Simulation summary

## CrMoO₆ (space group P4mm, No. 99)
PET-MAD-S 1.6 (machine-learned potential) results
unit cell volume: 109.8 Å³
number of formula units Z: 1

## NaAgIn₂Te₄ (space group I4̄2m, No. 121)
r2SCAN results
unit cell volume: 574.8 Å³
number of atoms in the cell: 16
volume per atom: 35.92 Å³

## PbBe₄SSe₄ (space group I4̄m2, No. 119)
PET-MAD-S 1.6 (machine-learned potential) results
unit cell volume: 395.8 Å³
number of formula units Z: 2

## La₂FeO₄ (space group Fmmm, No. 69)
CHGNet 0.3.0 (machine-learned potential) results
unit cell volume (Z = 4): 399.8 Å³